Simulation summary

At the r²SCAN level, tetragonal MoBa<sub>2</sub>O<sub>4</sub> in I4/mmm shows a magnetization M of 0.00 μ_B/atom. According to r²SCAN, Ni2Pd3 in P4/nmm has an atomic volume of 13.3 Å³ per atom. At the AM05 level, orthorhombic WNb in Cmmm shows an electronic DOS in a window of about ±0.2 eV centered on the Fermi energy of 0.668 states/eV per atom, an avg. Fermi velocity v<sub>F</sub> of 7.089 10⁵ m/s, a direction-averaged Drude plasma frequency of 7.985 eV and a directionally averaged resistivity–mean free path product of 6.778 10⁻¹⁶ Ω m². At the r²SCAN level, Sc4Pt3 in R-3 shows an enthalpy of formation of -1.14 eV per atom.